First-principles data

formula	space group	theory	r2SCAN+U BTE phonon MFP at 50% thermal conductivity accumulation at 300 K [nm]	r2SCAN+U BTE 4ph share of heat-carrying phonon scattering at T = 300 K [%]
Ca3Ni2Ge3O12	C2/c, no. 15	r²SCAN+U	47.1	3.5